First-principles data

When Ta4NbIr5 (P4/mmm) is calculated with r²SCAN, the C11 is 465 GPa, the C12 is 176 GPa, the C13 is 212 GPa, the C33 is 498 GPa, the C44 is 141 GPa and the C66 is 54.0 GPa. When SrMg6In4 (P-6m2) is calculated with r²SCAN, the C11 is 62.2 GPa, the C12 is 36.0 GPa, the C13 is 23.4 GPa, the C33 is 82.4 GPa and the C44 is 27.9 GPa. When orthorhombic TaNiSi (Pnma, No. 62) is calculated with r²SCAN, the C11 is 391 GPa, the C12 is 183 GPa, the C13 is 132 GPa, the C22 is 350 GPa, the C23 is 194 GPa and the C33 is 383 GPa. We ran r2SCAN+rVV10 on monoclinic WTe2 (C2/m, No. 12) and found that its C44 is 52.3 GPa, its C55 is 13.0 GPa, its C66 is 19.4 GPa, its C15 is 0.9 GPa, its C25 is -3.1 GPa and its C35 is -32.5 GPa. When Ag5AuF4 (Cm) is calculated with r²SCAN, the C46 is 0.7 GPa. We ran r²SCAN on monoclinic YMg9Au3 (C2/m, No. 12) and found that its C11 is 110 GPa, its C12 is 41.2 GPa, its C13 is 40.1 GPa, its C22 is 88.0 GPa, its C23 is 53.3 GPa and its C33 is 95.4 GPa. We ran r²SCAN on monoclinic Ag2In2SnS6 (C2/m, No. 12) and found that its C44 is 14.8 GPa, its C55 is 13.1 GPa, its C66 is 35.5 GPa, its C15 is -15.6 GPa, its C25 is -7.8 GPa and its C35 is -25.7 GPa. We ran r²SCAN on La2RuZn6 (C2/m) and found that its C11 is 85.4 GPa, its C12 is 26.0 GPa, its C13 is 72.9 GPa, its C22 is 128 GPa, its C23 is 77.9 GPa and its C33 is 106 GPa. We ran r²SCAN on triclinic CaAg4F6 (P1, No. 1) and found that its C24 is -7.9 GPa, its C25 is -3.5 GPa, its C26 is 3.5 GPa, its C34 is -8.9 GPa, its C35 is -0.9 GPa and its C36 is -5.4 GPa. We ran r²SCAN on orthorhombic Zr2Fe2Al (Cmmm, No. 65) and found that its C44 is 67.5 GPa, its C55 is 81.1 GPa and its C66 is 89.8 GPa. We ran r²SCAN on monoclinic LaRhGe (P21/c, No. 14) and found that its C11 is 114 GPa, its C12 is 52.6 GPa, its C13 is 64.7 GPa, its C22 is 109 GPa, its C23 is 75.6 GPa and its C33 is 114 GPa. We ran r²SCAN on Pd4Pt5Zn4 (I4/m) and found that its C11 is 250 GPa, its C12 is 169 GPa, its C13 is 172 GPa, its C33 is 251 GPa, its C44 is 85.1 GPa and its C66 is 68.9 GPa. When triclinic C10H9AgF3N3O3S (P-1, No. 2) is calculated with r2SCAN+rVV10, the C45 is 0.8 GPa, the C46 is 1.1 GPa and the C56 is 1.8 GPa. We ran r2SCAN+rVV10 on aurivilliusite (Hg2OI) and found that its C44 is 5.9 GPa, its C55 is 5.4 GPa, its C66 is 6.6 GPa, its C15 is 5.7 GPa, its C25 is 2.1 GPa and its C35 is 0.7 GPa. When monoclinic IrTeSe4 (C2/m, No. 12) is calculated with r2SCAN+rVV10, the C44 is 45.9 GPa, the C55 is 31.4 GPa, the C66 is 14.4 GPa, the C15 is -34.4 GPa, the C25 is 4.9 GPa and the C35 is -16.2 GPa. When monoclinic RbNbCl6 (C2/c, No. 15) is calculated with r2SCAN+rVV10, the C44 is 8.5 GPa, the C55 is 8.5 GPa, the C66 is 8.4 GPa, the C15 is -1.1 GPa, the C25 is 0.9 GPa and the C35 is 1.3 GPa.